DFT results

Q: What does DFT (r2SCAN) give for L12 YPt3 (space group Pm-3m)?
A: The highest phonon energy ħω_max is 25 meV.

Task: estimate the DFT (PBEsol) result for ordered Mg0.4Cd0.6Te (space group #119) (uniaxial ε_[100] = +2.4%, ε⊥ = 0) (remark: doubtful).
Answer: one-third of the trace of the high-frequency dielectric tensor 7.352 and directionally averaged long-wavelength refractive index 2.712

Q: What does DFT (r2SCAN) give for MnNi2 (space group #62)?
A: The resistivity × MFP, worst axis is 14.6 ×10⁻¹⁶ Ω m² and the current spin polarization is 74 %.

Q: What does DFT (r2SCAN) give for CN2S3Sc6 (space group #12)?
A: The reflectivity (450 nm) is 30 %, the reflectivity (550 nm) is 25 %, the reflectivity (633 nm) is 18 % and the reflectivity (650 nm) is 17 %.

Task: estimate the r2SCAN+rVV10 result for Br3INa (space group #2).
Answer: n-type DOS effective mass 7.8 mₑ, effective conduction band density of states (300 K) 5.5e+20 cm^-3, energy distance from the lowest conduction band to the next 0.05 eV, effective mass of a hole (m*h) 1.1 mₑ, mh* (DOS) 2.3 mₑ and effective valence band density of states (300 K) 8.6e+19 cm^-3

Task: estimate the AM05 result for a (10-11)-oriented O3ScV surface (space group #148) (8.5 Å thick layer).
Answer: magnetic moment per atom 0.40 μB per atom

Task: estimate the r2SCAN+rVV10 result for AlSe3Ti (space group #11) (remark: the magnetic order is undecided).
Answer: max. atomic moment 0.81 Bohr magnetons, magnetic polarization J 0.10 T, absolute spin polarisation at the Fermi level 100 % and energy by which FM order is favored over the best competing order 0.0 meV per magnetic atom

Q: What does DFT (r2SCAN) give for a (010)-oriented ordered Mg0.25Zn0.75S surface (space group #6) (terminated by MgZnS2 over Zn2S2, from the bulk band edges)?
A: The surface electron affinity χ is 3.20 eV.

Task: estimate the r2SCANh result for Ti7SiO16 (space group R-3).
Answer: high-frequency dielectric constant ε∞ 7.27, lowest Γ-point optical vibrational wavenumber -246 cm⁻¹ and frequency of the highest optical mode at the Γ point (LO–TO splitting included) 794 cm⁻¹

Q: What does r2SCAN+U give for AsMn2O6 (space group #136)?
A: The reflectivity (450 nm) is 15 %, the reflectivity (550 nm) is 19 %, the reflectivity (633 nm) is 16 % and the reflectivity (650 nm) is 18 %.

Q: What does DFT (r2SCAN) give for Cu2Sc6Zn (space group #71)?
A: The reflectivity (450 nm) is 49 %, the reflectivity (550 nm) is 52 %, the reflectivity (633 nm) is 57 % and the reflectivity (650 nm) is 57 %.

Q: What does DFT (r2SCAN) give for GaGe3Mn4 (space group #146) (+3.6% biaxial strain parallel to (10-10))?
A: The magnetic moment per atom is 1.23 μB per atom.